Simulation summary

EuRh2 (Fd-3m) by r2SCAN+U -> width of the magnon spectrum 27 meV